Computed values

According to r2SCAN+rVV10 shifted to the HSE06 gap, C10H8Cl2N2S2Si in P-1 has a long-wavelength limit of the optical refractive index n∞ of 1.89, an ε_inf of 3.59, a refractive index at 589 nm of 1.96, a long-wavelength birefringence of 0.123, a birefringence Δn at 589 nm of 0.155 and a V-number of 17.

According to r2SCAN, Ca4SiAs in P4/mmm has a first-neighbor distance r(Ca–Si) of 3.04 angstrom and a first-neighbor distance r(Ca–As) of 3.07 angstrom.

According to r2SCAN shifted to the HSE06 gap, Cu4Sn7S16 in R3m has an ordinary index no at 589 nm (E ⊥ c) of 3.03 and a refractive index n in the crystallographic c direction at λ = 589 nm of 2.95.

According to SevenNet-l3i5 (machine-learned potential), Zr3TaC in Pm-3m (in the unit cell of Ti3TaC) (remark: without LO-TO splitting) has a highest-frequency Γ mode without LO–TO splitting of 710 cm-1.